Calculated properties

## K$_2$GeTe$_3$O$_{12}$ (space group R$\bar{3}$m, no. 166)
r²SCAN results
energy offset between the first and second valence bands: 0.07 eV

## C$_4$H$_7$I$_2$NS$_2$ (space group Cc, no. 9)
r2SCAN+rVV10 results
energy offset between the first and second valence bands: 0.00 eV

## FeAsP (space group P2$_1$/c, no. 14)
r²SCAN results
energy offset between the first and second valence bands: 0.00 eV

## Bi$_4$Mg$_5$Ba (space group P$\bar{3}$m1, no. 164)
r2SCAN+rVV10 results
energy offset between the first and second valence bands: 0.05 eV